{"formula": "4H-SiC", "case": "F–C defect pair (F_i–C_Si)", "xc": "HSE06", "remark": "the host may rearrange around C_Si–F_i(+1); C_Si–F_i can rearrange into a lower defect", "pairing energy (> 0 is attractive) for p-type limit, EF = Ev [eV]": 1.20, "pairing energy (> 0 is attractive) for EF = Ev + Eg/2 [eV]": -0.06}
{"formula": "quartz-type GeO2", "case": "vacancy–F defect pair (V_Ge–F_O)", "xc": "HSE06", "remark": "F_O–v_Ge(-3) may not be converged; F_O–v_Ge can rearrange into a lower defect; v_Ge(-4) may not be converged; v_Ge can rearrange into a lower defect", "pairing energy (> 0 is attractive) for n-type limit, EF = Ec [eV]": 2.06}
{"formula": "A-La2O3", "case": "vacancy–Si defect pair (V_O–Si_La)", "xc": "r2SCAN", "pairing energy (> 0 is attractive) for (Si_La-V_O)^3+ from Si_La^1+ + V_O^2+ [eV]": 0.33, "pairing energy (> 0 is attractive) for (Si_La-V_O)^2+ from Si_La^1+ + V_O^1+ [eV]": 0.29, "pairing energy (> 0 is attractive) for (Si_La-V_O)^1+ from Si_La^1+ + V_O^0 [eV]": 0.51, "pairing energy (> 0 is attractive) for (Si_La-V_O)^1- from Si_La^1- + V_O^0 [eV]": 0.54}
{"formula": "CdTe", "case": "P–Ga defect pair (P_Te–Ga_Cd)", "xc": "HSE06", "pairing energy (> 0 is attractive) for (Ga_Cd-P_Te)^0 from Ga_Cd^1+ + P_Te^1- [eV]": 0.61}
{"formula": "C-type Y2O3", "case": "vacancy–vacancy defect pair (V_Y–V_O)", "xc": "PBE0", "remark": "the host may rearrange around v_O–v_Y(+3); the host may rearrange around v_Y(+1)", "pairing energy (> 0 is attractive) for (V_O-V_Y)^3+ from V_O^2+ + V_Y^1+ [eV]": 1.18}
{"formula": "monoclinic HfO2", "sg": "P21/c", "case": "Al on Hf's site next to interstitial Li", "xc": "HSE06", "pairing energy (> 0 is attractive) for (Al_Hf-Li_i)^1+ from Al_Hf^0 + Li_i^1+ [eV]": 0.95, "pairing energy (> 0 is attractive) for (Al_Hf-Li_i)^0 from Al_Hf^1- + Li_i^1+ [eV]": 1.16}
{"formula": "ZnTe", "case": "N–N defect pair (N_Te–N_Te)", "xc": "HSE06", "pairing energy (> 0 is attractive) for (N_Te-N_Te)^2- from N_Te^1- + N_Te^1- [eV]": -0.66}
{"formula": "ZnO", "case": "N–Ga defect pair (N_O–Ga_Zn)", "xc": "HSE06", "remark": "the host may rearrange around N_O(+3)", "pairing energy (> 0 is attractive) for p-type limit, EF = Ev [eV]": -1.32}
{"formula": "α-quartz SiO2", "case": "vacancy–Mg defect pair (V_O–Mg_Si)", "xc": "PBE0", "pairing energy (> 0 is attractive) for (Mg_Si-V_O)^1+ from Mg_Si^1- + V_O^2+ [eV]": 4.18, "pairing energy (> 0 is attractive) for (Mg_Si-V_O)^1- from Mg_Si^1- + V_O^0 [eV]": 2.83, "pairing energy (> 0 is attractive) for (Mg_Si-V_O)^2- from Mg_Si^2- + V_O^0 [eV]": 0.57}
{"formula": "GaN", "case": "vacancy–B defect pair (V_Ga–B_Ga)", "xc": "r2SCAN", "remark": "B_Ga–v_Ga(+2) can rearrange into a lower defect; the host may rearrange around B_Ga–v_Ga(+2); B_Ga–v_Ga can rearrange into a lower defect", "pairing energy (> 0 is attractive) for (B_Ga-V_Ga)^2+ from B_Ga^1+ + V_Ga^1+ [eV]": 0.41}
{"formula": "C", "sg": "Fd-3m", "case": "Be on C's site next to S on C's site", "xc": "HSE06", "pairing energy (> 0 is attractive) for p-type limit, EF = Ev [eV]": 2.70, "pairing energy (> 0 is attractive) for EF = Ev + Eg/2 [eV]": 5.91, "pairing energy (> 0 is attractive) for n-type limit, EF = Ec [eV]": 1.90, "pairing energy (> 0 is attractive) for neutral defects [eV]": 9.02}
{"formula": "AlN", "case": "Hf–B defect pair (Hf_Al–B_Al)", "xc": "HSE06", "pairing energy (> 0 is attractive) for p-type limit, EF = Ev [eV]": -0.18, "pairing energy (> 0 is attractive) for EF = Ev + Eg/2 [eV]": 0.17, "pairing energy (> 0 is attractive) for n-type limit, EF = Ec [eV]": 0.81, "pairing energy (> 0 is attractive) for neutral defects [eV]": 0.42}
{"formula": "orthorhombic Si2N2O", "sg": "Cmc21", "case": "H–F defect pair (H_i–F_O)", "xc": "HSE06", "pairing energy (> 0 is attractive) for (F_O-H_i)^2+ from F_O^1+ + H_i^1+ [eV]": -0.91, "pairing energy (> 0 is attractive) for (F_O-H_i)^2- from F_O^1- + H_i^1- [eV]": 0.19}
{"formula": "β-Ga2O3", "sg": "C2/m", "case": "vacancy–Sn defect pair (V_Ga–Sn_Ga)", "xc": "HSE06", "remark": "Sn_Ga–v_Ga can rearrange into a lower defect; v_Ga can rearrange into a lower defect", "pairing energy (> 0 is attractive) for n-type limit, EF = Ec [eV]": 1.54, "pairing energy (> 0 is attractive) for neutral defects [eV]": 3.64}
{"formula": "GaAs", "case": "Si–As defect pair (Si_Ga–As_Ga)", "xc": "r2SCAN", "pairing energy (> 0 is attractive) for (As_Ga-Si_Ga)^3+ from As_Ga^2+ + Si_Ga^1+ [eV]": -0.53, "pairing energy (> 0 is attractive) for (As_Ga-Si_Ga)^2+ from As_Ga^1+ + Si_Ga^1+ [eV]": -0.22, "pairing energy (> 0 is attractive) for (As_Ga-Si_Ga)^1+ from As_Ga^0 + Si_Ga^1+ [eV]": 0.09}
{"formula": "cubic CaF2", "case": "vacancy–vacancy defect pair (V_F–V_Ca)", "xc": "PBE0", "remark": "the host may rearrange around v_Ca–v_F(+1); the host may rearrange around v_Ca(0)", "pairing energy (> 0 is attractive) for (V_Ca-V_F)^1+ from V_Ca^0 + V_F^1+ [eV]": 0.61}
{"formula": "bixbyite In2O3", "case": "Si–C defect pair (Si_In–C_O)", "xc": "HSE06", "remark": "C_O–Si_In(+3) has rearranged away from the named sites", "pairing energy (> 0 is attractive) for n-type limit, EF = Ec [eV]": 1.29, "pairing energy (> 0 is attractive) for neutral defects [eV]": 1.29}
{"formula": "theta-Al2O3", "sg": "C2/m", "case": "Hf on Al's site next to Hf on Al's site", "xc": "PBE0", "remark": "the host may rearrange around Hf_Al–Hf_Al(-1)", "pairing energy (> 0 is attractive) for (Hf_Al-Hf_Al)^1- from Hf_Al^1- + Hf_Al^0 [eV]": 0.93}
{"formula": "Ge", "case": "F–As defect pair (F_i–As_Ge)", "xc": "HSE06", "pairing energy (> 0 is attractive) for (As_Ge-F_i)^0 from As_Ge^1+ + F_i^1- [eV]": 0.46}
{"formula": "monoclinic InGaZnO4", "sg": "P2/m", "case": "F–Si defect pair (F_i–Si_Ga), an ordered alloy", "xc": "PBE0", "remark": "Si_Ga–F_i(+2) can rearrange into a lower defect; Si_Ga–F_i can rearrange into a lower defect; the host may rearrange around Si_Ga–F_i(+2); F_i(+1) can rearrange into a lower defect; F_i can rearrange into a lower defect", "pairing energy (> 0 is attractive) for (Si_Ga-F_i)^2+ from Si_Ga^1+ + F_i^1+ [eV]": -0.27}
{"formula": "MgO", "case": "Ti–B defect pair (Ti_Mg–B_Mg)", "xc": "HSE06", "remark": "B_Mg–Ti_Mg can rearrange into a lower defect", "pairing energy (> 0 is attractive) for p-type limit, EF = Ev [eV]": 0.08, "pairing energy (> 0 is attractive) for EF = Ev + Eg/2 [eV]": 0.12, "pairing energy (> 0 is attractive) for neutral defects [eV]": 0.16}
{"formula": "monoclinic ZrO2", "case": "F–Y defect pair (F_i–Y_Zr)", "xc": "HSE06", "remark": "Y_Zr–F_i can rearrange into a lower defect; F_i can rearrange into a lower defect", "pairing energy (> 0 is attractive) for EF = Ev + Eg/2 [eV]": 0.20, "pairing energy (> 0 is attractive) for n-type limit, EF = Ec [eV]": 0.20}
{"formula": "2H-WS2", "sg": "P63/mmc", "case": "vacancy–vacancy defect pair (V_W–V_W)", "xc": "HSE06", "pairing energy (> 0 is attractive) for p-type limit, EF = Ev [eV]": 2.57, "pairing energy (> 0 is attractive) for neutral defects [eV]": 2.57}
{"formula": "β-Si3N4", "case": "Ti–C defect pair (Ti_Si–C_N)", "xc": "HSE06", "pairing energy (> 0 is attractive) for p-type limit, EF = Ev [eV]": -0.26, "pairing energy (> 0 is attractive) for EF = Ev + Eg/2 [eV]": 0.05, "pairing energy (> 0 is attractive) for n-type limit, EF = Ec [eV]": -1.55, "pairing energy (> 0 is attractive) for neutral defects [eV]": -0.39}